Calculated properties

r2SCAN+rVV10 predicts that Sb₄AlP₄As [No. 119] has a cell volume V of 527.3 Å³ and a number of formula units Z of 2.
SevenNet-0 (machine-learned potential) predicts that Ti2NbC3 [Immm] has a unit cell volume of 127.4 Å³, a number of formula units Z of 2 and a volume per atom of 10.62 Å³.
GGA-PBE gives TlHgTaS₄ [No. 82] a conventional cell volume (Z = 2) of 418.2 Å³ and a volume per atom of 29.87 Å³.
PET-OMat-S (machine-learned potential) gives Ge2SbAuTe5 [P3m1] a unit cell volume of 253.1 Å³ and a number of formula units Z of 1.
PBE+D3(BJ) gives HfZrS2Se2 [Cm] a volume of the unit cell of 275.7 Å³ and a number of formula units Z of 2.
GGA-PBEsol gives ZrW₂Mo₃N₆ [No. 149] a volume of the conventional unit cell of 122.3 Å³, a number of formula units Z of 1 and a volume per atom of 10.19 Å³.
GGA-PBEsol gives cubic perovskite CsPbCl₃ a unit cell volume of 177.8 Å³ and a number of formula units Z of 1.
r2SCAN+D3(BJ) predicts that GeTe [No. 51] has a volume of the conventional unit cell of 136.9 Å³ and a number of atoms in the cell of 4.
r2SCAN+rVV10 gives CmPS₃ [No. 33] a volume of the conventional unit cell of 426.8 Å³ and a number of atoms in the cell of 20.
GGA-PBEsol predicts that ZrMoTe₈ [No. 89] has a unit cell volume (10 atoms) of 287.3 Å³ and a volume per atom of 28.73 Å³.
GGA-PBE gives Al₃PAsSb [No. 156] a unit-cell volume (6 atoms) of 150.1 Å³.
HSE06 hybrid DFT predicts that La(CN₂)F [No. 63] has a conventional cell volume of 265.0 Å³, a number of formula units Z of 4 and a volume per atom of 13.25 Å³.
r2SCAN meta-GGA predicts that CaGa4S7 [Pmn21] has a volume of the conventional unit cell (24 atoms) of 572.6 Å³ and a volume per atom of 23.86 Å³.
HSE06 hybrid DFT predicts that PbS [No. 38] has a unit cell volume (12 atoms) of 390.4 Å³ and a volume per atom of 32.53 Å³.
GGA-PBEsol gives TiPO₄ [No. 63] a conventional cell volume of 254.9 Å³ and a number of atoms in the cell of 24.
r2SCAN meta-GGA gives MgHf₄TiNi₆ [No. 44] a unit cell volume (Z = 2) of 363.6 Å³ and a volume per atom of 15.15 Å³.
mBEEF predicts that NaCl-type CdS has a volume of the conventional unit cell of 165.2 Å³, a number of atoms in the cell of 8 and a volume per atom of 20.65 Å³.
r2SCAN meta-GGA predicts that Au₄Ga₂Sn [No. 166] has a unit cell volume (hexagonal axes, 21 atoms) of 429.2 Å³.
WC gives AlPt₂Ga [No. 139] a cell volume of 117.2 Å³ and a number of formula units Z of 2.
r2SCAN meta-GGA predicts that AgPdH₃ [No. 194] has a conventional cell volume (Z = 2) of 97.85 Å³.
r2SCAN+rVV10 predicts that SrAl₂O₄ [No. 182] has a cell volume of 193.6 Å³, a number of formula units Z of 2 and a volume per atom of 13.83 Å³.
r2SCAN+rVV10 gives Pb2CdBr6 [P-31m] a unit cell volume (Z = 1) of 300.7 Å³.
r2SCAN meta-GGA predicts that CsNa₄LaO₄ [No. 164] has a conventional cell volume (Z = 1) of 180.2 Å³.
DFT-LDA gives CsRbAgSbCl₆ [No. 216] a cell volume V of 1112 Å³ and a number of formula units Z of 4.
SevenNet-l3i5 (machine-learned potential) gives Yb₂O₂S [No. 164] a unit cell volume (5 atoms) of 86.05 Å³ and a volume per atom of 17.21 Å³.
r2SCAN meta-GGA gives LiCa₂NS [No. 123] a volume of the unit cell (Z = 1) of 88.31 Å³.
MACE-MPA-0 (machine-learned potential) gives MnPt₅ [No. 65] a volume of the unit cell of 184.2 Å³ and a number of atoms in the cell of 12.
optB88-vdW gives Pb₂Sb₂S₃Po₂ [No. 164] a unit cell volume (9 atoms) of 266.0 Å³.
GGA-PBEsol predicts that Ti₃Ni₃SiGe₂ [No. 189] has a unit cell volume (Z = 1) of 120.7 Å³.
vdW-DF-cx gives HgGaO₂ [No. 65] a cell volume (16 atoms) of 272.0 Å³.
r2SCAN meta-GGA gives Zr₃PbC [No. 63] a cell volume (20 atoms) of 391.0 Å³.
r2SCAN meta-GGA gives GdGaO₃ [No. 161] a unit cell volume (hexagonal axes, Z = 6) of 335.8 Å³.